Calculated properties

## Zn5Mn4 [I4/mmm, #139]
DFT-r2SCAN results
remark: metallic, and in good metals electrons carry most of the heat
Pugh ratio (K/G): 1.53
P-wave velocity V_P: 4.81 km/s
shear sound velocity: 2.84 km/s
average sound velocity: 3.15 km/s
Debye temp.: 388 K
κ_ph,min: 1.0 W/(m K)

## Ni2RhZn4 [I4/mmm]
DFT-r2SCAN results
remark: metallic, and in good metals electrons carry most of the heat
Pugh ratio (K/G): 2.59
P-wave velocity V_P: 5.15 km/s
shear sound velocity: 2.60 km/s
average sound velocity: 2.91 km/s
Debye temp.: 364 K
κ_ph,min: 1.0 W/(m K)

## Ba2LaInSe4 [P2/m]
r²SCAN+rVV10 results
Pugh ratio (K/G): 1.93
P-wave velocity V_P: 3.65 km/s
shear sound velocity: 2.02 km/s
average sound velocity: 2.25 km/s
Debye temp.: 209 K
κ_ph,min: 0.42 W/(m K)

## AuAg5Mg4 [C2/m, #12]
DFT-r2SCAN results
remark: metallic, and in good metals electrons carry most of the heat
Pugh ratio (K/G): 3.11
P-wave velocity V_P: 3.83 km/s
shear sound velocity: 1.82 km/s
average sound velocity: 2.04 km/s
Debye temp.: 233 K
κ_ph,min: 0.61 W/(m K)

## Ti3HfC2Se2 [P3m1, #156]
DFT-r2SCAN results
remark: metallic, and in good metals electrons carry most of the heat
Pugh ratio (K/G): 1.34
P-wave velocity V_P: 6.72 km/s
shear sound velocity: 4.11 km/s
average sound velocity: 4.53 km/s
Debye temp.: 559 K
κ_ph,min: 1.4 W/(m K)

## BiCsO2 [C2/c, #15]
DFT-r2SCAN results
Pugh ratio (K/G): 1.91
P-wave velocity V_P: 2.50 km/s
shear sound velocity: 1.39 km/s
average sound velocity: 1.54 km/s
Debye temp.: 158 K
κ_ph,min: 0.35 W/(m K)

## AlMgCaSr [F-43m, #216]
DFT-r2SCAN results
remark: metallic, and in good metals electrons carry most of the heat
Pugh ratio (K/G): 1.50
P-wave velocity V_P: 4.80 km/s
shear sound velocity: 2.85 km/s
average sound velocity: 3.16 km/s
Debye temp.: 301 K
κ_ph,min: 0.60 W/(m K)

## rock-salt TbSe [Fm-3m]
DFT-r2SCAN results
remark: metallic, and in good metals electrons carry most of the heat
Pugh ratio (K/G): 2.49
P-wave velocity V_P: 4.05 km/s
shear sound velocity: 2.07 km/s
average sound velocity: 2.32 km/s
Debye temp.: 239 K
κ_ph,min: 0.55 W/(m K)